| Compound | Space group | Theory | Remark | Magnetic moment [μB per atom] |
|---|---|---|---|---|
| Dy7CaNa17Cl40 | No. 1 | r²SCAN+rVV10 | 4f moments left out | 0.00 |
| KTeSe | No. 15 | r²SCAN+rVV10 | - | 0.00 |
| SrBi7Te2 | R-3m | r2SCAN | - | 0.04 |
| Ag2SrSiS4 | I-42m | PBE | - | 0.00 |
| zincospiroffite (Zn2Te3O8) | - | r2SCAN | - | 0.00 |
| NaLaMgH6 | P3m1 | r2SCAN | - | 0.00 |
| IrGa3 | P42/mnm | PBEsol | - | 0.00 |
| Ga2MgAs2Se4 | No. 164 | optB86b-vdW | - | 0.00 |